r2SCAN run on Sc₂GeSe in R3̄m, #166 finished: elastic compliance sum S11 + S12 at 0 K = 6.87 1/TPa, S13 at 0 K = -2.51 1/TPa, S33 at 0 K = 9.10 1/TPa